Computed values

Within DFT-PBE, antifluorite Li2S (Fm-3m) (at 15 GPa) is found to have a ν<sub>H</sub> of 0.299, a longitudinal sound speed in the polycrystalline material of 8.565 km/s, an isotropic aggregate V<sub>S</sub> of 4.584 km/s and a Debye characteristic temperature from elastic data of 660.3 K.